DFT results

Within r2SCAN, Li2Ca9Ni2Pd5N4 in Pmm2 is found to have a formation energy of -0.7 eV/atom.
Within r2SCAN+rVV10, melt-quenched amorphous germanium-silicon-tellurium (22 at.% Ge, 38 at.% Si and 40 at.% Te) (remark: a learned potential made the glass) is found to have a mass density (ρ) of 4.476 g/cm^3, a Young's modulus (Y) of 39.598 GPa, an average atomic coordination of 3.190, a mean bond length ⟨d⟩ of 2.513 Å and a formation energy relative to the pure elements of 0.094 eV/atom.
Within r2SCAN, YPd2Al2 in #139 is found to have an yttrium electric field gradient (V_zz) of 6.64 ×10²¹ V/m², an EFG asymmetry parameter η at the Y site of 0.00, a palladium electric field gradient (V_zz) of -2.70 ×10²¹ V/m², an EFG asymmetry parameter η at the Pd site of 0.00, an abs(C_Q) for Pd of 43.1 MHz and a highest NQR transition frequency for Pd of 12.9 MHz.
Ti2Nb2InSnB6 in #156 was studied in r2SCAN, where its theoretical energy band gap equals 0.0 eV.
Within HSE06 with spin–orbit coupling, In0.125Al0.375Ga0.5N/GaN on GaN(10−10) is found to have a theoretical E_g(In0.125Al0.375Ga0.5N) of 3.269 eV and a theoretical E_g(GaN) of 3.222 eV.
Within r2SCAN shifted to the HSE06 gap, CsAu(N3)4 in C2/c is found to have a RI (long-wavelength limit) of 2.02, an electronic contribution to the dielectric constant of 4.07, a refractive index at a wavelength of 589 nm of 2.17, a Δn(λ → ∞) of 0.755, a Δn(589 nm) of 0.960 and a photon energy at which the direct absorption coefficient reaches 1 μm⁻¹ of 2.82 eV.
gamma-dicalcium silicate in #62 was studied in r2SCAN (remark: without LO-TO splitting), where its highest-frequency Γ mode without LO–TO splitting equals 935 cm⁻¹.
Within r2SCAN+rVV10, melt-quenched amorphous germanium-tellurium-selenium-sulfur (18 at.% Ge, 27 at.% Te, 29 at.% Se and 26 at.% S) (remark: a learned potential made the glass; its conductivities tend to be high) is found to have a k_min(300 K) in the Cahill-Pohl model of 0.26 W/(m·K), a Cahill-Pohl lower limit to the thermal conductivity at high T of 0.26 W/(m·K), a longitudinal wave velocity of 2.20 km/s and a shear-wave velocity V_S of 1.20 km/s.
the cubic copper tantalum selenide (100)/tetragonal tin monoxide (001) interface was studied in r2SCAN+rVV10 with HSE06 band edges, where its valence band offset E_v(Cu3TaSe4) − E_v(SnO) equals -0.89 eV and its conduction band offset E_c(Cu3TaSe4) − E_c(SnO) equals 1.27 eV.
Within r2SCAN+U, CsRb2CrO4 in #121 is found to have an electron mass m* in the basal (ab) plane of 2.5 m_0 and an effective electron mass in the c direction of 4.2 m_0.
SrIrGa2 in #63 was studied in r2SCAN, where its bare Drude plasma energy equals 4.48 eV, its lowest of the three principal unscreened plasma energies equals 2.46 eV, its energy of the lowest plasmon mode equals 13.60 eV, its plasmonic FOM (−Re ε/Im ε) at 633 nm equals 0.49, its solar absorptance at zero transmittance equals 42 % and its light transmittance τ_v of a 10 nm layer equals 37 %.
Within PBEsol, ordered Mg0.2Cd0.8S in #160 ((11-20)-plane biaxial strain: -2.4%) is found to have a lowest ω_opt(Γ) (< 0 if imaginary) of 27.81 cm⁻¹.